- ZrGeAs (P4/nmm): r²SCAN conventional cell volume 113.6 Å³, number of formula units Z 2
- AsC2SeTi4 (P-6m2): r²SCAN cell volume V (8 atoms) 106.7 Å³
- Hf2LuRe6 (R-3m): r²SCAN unit cell volume (hexagonal axes, Z = 6) 938.5 Å³
- BiSbSeTe2 (R3m): PBE+D3(BJ) unit cell volume (hexagonal axes, 15 atoms) 460.6 Å³, volume per atom 30.71 Å³